Calculated properties

When V6W5Mo [Immm, no. 71] is calculated with r²SCAN, the CIELAB lightness is 80, the CIELAB a* (+ red, − green) is 0.00, the b* is 1 and the C* (CIELAB color) is 1. When CsRbNa2ZrTiO6 [Amm2, no. 38] is calculated with LDA (remark: doubtful), the hole effective mass m_h* harmonically averaged over directions is 1.610 m₀. When Fe21Pd7N6 [R-3] is calculated with r²SCAN, the V/N is 11.6 Å3/atom. We ran r2SCAN+U+rVV10 on CsTl2MoCl8 [P2/m, no. 10] and found that its size of the spin moment per thallium atom with spin-orbit interaction included is 0.17 Bohr magnetons and its size of the spin moment per molybdenum atom with spin-orbit interaction included is 1.90 Bohr magnetons. We ran HSE06 on LaPd2Cd [R-3m, no. 166] and found that its lowest q = 0 optical phonon frequency ν_opt (minus sign if imaginary) is 72.87 cm-1. We ran r2SCAN+rVV10 on Hg4SeS3 [P3_221, no. 154] and found that its V/N is 24.4 Å3/atom. We ran r²SCAN on Zr4In2CO [P-3m1] and found that its plasma energy ħω_p is 2.89 eV, its r.m.s. Fermi speed is 3.40 ×10⁵ m/s, its electrical resistivity times electron MFP is 22.7 ×10⁻¹⁶ Ω m², its minimum plasma frequency is 2.02 eV, its Drude plasma energy (maximum over directions) is 3.24 eV and its ρ × λ (best axis) is 18.1 ×10⁻¹⁶ Ω m². When Pt2B [Pnma] is calculated with r²SCAN, the reflectance (λ = 450 nm) is 48 %, the reflectance (λ = 550 nm) is 50 %, the reflectance (λ = 633 nm) is 50 % and the reflectance (λ = 650 nm) is 50 %.